Simulation summary

monoclinic As₄Se₃SBr₄ [#8]; SCAN; reciprocal of the direction-averaged inverse hole effective mass 1.529 mₑ
CrFeF6 [R-3]; r2SCAN (remark: not the ground state); reciprocal of the direction-averaged inverse hole effective mass 4.995 mₑ; max. Γ phonon freq. (computed cell) 640.9 1/cm; largest local magnetic moment (spin contribution) 4.191 Bohr magnetons; formation energy referenced to the R-3c phases of CrF₃ and FeF₃ -7.453 meV per atom
trigonal Al₆NP₄As [#156]; r2SCAN; reciprocal of the direction-averaged inverse hole effective mass 0.376 mₑ; Voigt–Reuss–Hill shear modulus 37.54 GPa; Young's modulus (Voigt–Reuss–Hill average) 99.52 GPa; c11 136.3 GPa; c12 88.38 GPa
SnGe2Se6 [C2/c]; GLLB-SC; reciprocal of the direction-averaged inverse hole effective mass 0.578 mₑ
cubic IrMgNaH₆ [#216]; r2SCAN; reciprocal of the direction-averaged inverse hole effective mass 1.189 mₑ
Rb2ScInBr6 [R-3]; PBEsol (remark: doubtful); reciprocal of the direction-averaged inverse hole effective mass 0.809 mₑ
orthorhombic PbGe₂SSe₂ [#44]; PBEsol; reciprocal of the direction-averaged inverse hole effective mass 0.203 mₑ
monoclinic GeHfO₄ [#14]; r2SCAN+D3(BJ)-ATM; reciprocal of the direction-averaged inverse hole effective mass 1.910 mₑ
cristobalite-type GeO₂ [#92], -2.4% uniaxial strain along [110]; PBEsol (remark: doubtful); reciprocal of the direction-averaged inverse hole effective mass 2.687 mₑ
monoclinic In₂HgSe₂Te₂ [#5]; r2SCAN+rVV10; reciprocal of the direction-averaged inverse hole effective mass 0.188 mₑ
monoclinic SbSe₂ [#12], +2% biaxial strain in the (001) plane, other dimensions held; rVV10; reciprocal of the direction-averaged inverse hole effective mass 0.202 mₑ; elastic strain energy 6.569 meV per atom; average in-plane stress (tensile positive) 1.811 GPa
tetragonal CO₂ [#136]; HSE06+D3 (remark: doubtful); reciprocal of the direction-averaged inverse hole effective mass 3.481 mₑ